Formula  Symmetry  System  Method  Remark  Highest-frequency Γ mode without LO–TO splitting [cm^-1]
Al₄P₃Sb  Amm2, no. 38  -1.2% uniaxial deformation along [100]  r2SCAN  without LO-TO splitting  434